First-principles data

## Ca2Fe2TaN5 [Pnnm, orthorhombic]
r²SCAN results
largest atom-resolved magnetic moment: 2.90 μB
magnetisation μ0M: 0.00 T
energy advantage of parallel spin alignment over the best alternative arrangement: -616 meV per magnetic atom

## YTi7O12 [C2/c, monoclinic]
r2SCAN+U results
remark: the magnetic order is undecided
largest atom-resolved magnetic moment: 0.74 μB
magnetisation μ0M: 0.35 T
energy advantage of parallel spin alignment over the best alternative arrangement: 1 meV per magnetic atom

## Cr2O3 [R-3c]
r²SCAN results
largest atom-resolved magnetic moment: 2.35 μB
magnetisation μ0M: 0.00 T
energy advantage of parallel spin alignment over the best alternative arrangement: -72 meV per magnetic atom
observed: ordered moment = 2.76 μB (corundum, for Cr, extrapolated to 0 K)

## Mn2Co [I4/mmm, tetragonal]
r²SCAN results
largest atom-resolved magnetic moment: 3.40 μB
magnetisation μ0M: 0.00 T
absolute spin polarisation at the Fermi level: 0.00 %
energy advantage of parallel spin alignment over the best alternative arrangement: -183 meV per magnetic atom

## Ni3FeV4Te8 [Pm, monoclinic]
r2SCAN+rVV10 results
remark: the magnetic order is undecided
largest atom-resolved magnetic moment: 2.82 μB
magnetisation μ0M: 0.00 T
absolute spin polarisation at the Fermi level: 0.00 %

## ordered Sr0.8Ca0.2FeO3 [P4/m, tetragonal]
r²SCAN results
largest atom-resolved magnetic moment: 3.18 μB
magnetisation μ0M: 0.82 T
absolute spin polarisation at the Fermi level: 3 %
energy advantage of parallel spin alignment over the best alternative arrangement: 29 meV per magnetic atom

## Ba4SrFeW2O12 [C2/m, monoclinic]
r2SCAN+U results
largest atom-resolved magnetic moment: 3.44 μB
magnetisation μ0M: 0.00 T
energy advantage of parallel spin alignment over the best alternative arrangement: -1 meV per magnetic atom

## Sc2BO [P-3m1]
r²SCAN results
largest atom-resolved magnetic moment: 0.24 μB
magnetisation μ0M: 0.00 T
absolute spin polarisation at the Fermi level: 0.00 %
energy advantage of parallel spin alignment over the best alternative arrangement: -6 meV per magnetic atom

## Zr4Co2In3Sn2 [Pbam]
r²SCAN results
largest atom-resolved magnetic moment: 1.44 μB
magnetisation μ0M: 0.00 T
absolute spin polarisation at the Fermi level: 0.00 %
energy advantage of parallel spin alignment over the best alternative arrangement: -80 meV per magnetic atom

## MnCo [P4/mmm, tetragonal]
GGA-PBEsol results
largest atom-resolved magnetic moment: 2.13 μB
magnetisation μ0M: 0.00 T
absolute spin polarisation at the Fermi level: 0.00 %

## CuCrO4 [Cmcm, orthorhombic]
r2SCAN+U results
largest atom-resolved magnetic moment: 0.72 μB
magnetisation μ0M: 0.00 T
energy advantage of parallel spin alignment over the best alternative arrangement: -3 meV per magnetic atom

## FeGa(AsO4)2 [C2/m, monoclinic]
r2SCAN+U results
largest atom-resolved magnetic moment: 3.98 μB
magnetisation μ0M: 0.00 T
energy advantage of parallel spin alignment over the best alternative arrangement: -5 meV per magnetic atom